Calculated properties

When Cu5O13Sc6V (Pmm2) is calculated with r2SCAN+U, the cell volume V (50 atoms) is 625.5 Å³. When AlPt (Pmma) is calculated with r2SCAN meta-GGA, the unit cell volume is 57.65 Å³, the number of formula units Z is 2 and the volume per atom is 14.41 Å³.